Compound	Space group	Method	Result
GaAl4Sb5	Cm	PET-OMat-S+D3(BJ) (machine-learned potential)	unit cell volume 581.6 Å³; number of formula units Z 2
PdCuZn2	Fm-3m	DFT-r2SCAN	unit cell volume (Z = 4) 212.8 Å³